Computed values

Cu3Au-type Ir3Hf, double counting: fixed, kelvin: 600, wavelength: 633 | r2SCAN+DMFT at 600 K with a fixed double counting | energy gap of the paramagnetic phase in the DMFT optical-response calculation 0.0 eV | R(633 nm) from DMFT 56 %
tetragonal NiFe3Na4As4 (P-42m, tetragonal), double counting: fixed, bands: r2scan, kelvin: 600, wavelength: 5000 | r2SCAN+DMFT at 600 K with no U on the anions and a fixed double counting (remark: as a metal, which may be false) | energy gap of the paramagnetic phase in the DMFT optical-response calculation 0.0 eV | R(5000 nm) from DMFT 72 % | α(5000 nm) from DMFT 16.3 per μm | optical spectral weight ratio SW_DMFT/SW_band (0.5 eV cutoff) 98 % | flat-surface solar absorptivity calculated by DMFT 58 % | visible light transmittance of a 10 nm metal film (DMFT) 55 %
OsO2 (P42/mnm), double counting: following, kelvin: 600, wavelength: 633 | r2SCAN+DMFT at 600 K with no U on the anions | energy gap of the paramagnetic phase in the DMFT optical-response calculation 0.0 eV | R(633 nm) from DMFT 65 % | α(633 nm) from DMFT 47.6 per μm | optical spectral weight ratio SW_DMFT/SW_band (0.5 eV cutoff) 92 % | solar absorptance αs of the smooth metallic surface (DMFT) 45 % | visible light transmittance of a 10 nm metal film (DMFT) 75 %